1. InTaO₄ (indium tantalate) [C2]: DFT (r2SCAN) ΔE vs. P2/c order 41.89 meV atom⁻¹